[MACE-MPA-0 (machine-learned potential)] magnesium manganese oxide (MgMnO3) in Cmcm, orthorhombic (remark: not the ground state): unit cell volume (20 atoms) = 285.1 Å³
[r2SCAN] LaTaN3 in C2/m: conventional cell volume = 317.8 Å³, number of formula units Z = 4
[r2SCAN] beryllium hafnium nitride (BeHfN2) in P21/c, monoclinic: cell volume V = 157.1 Å³, number of formula units Z = 4
[BEEF-vdW] ferric selenide (Fe2Se3) in Cc, monoclinic: unit cell volume = 498.2 Å³, number of atoms in the cell = 20, volume per atom = 24.91 Å³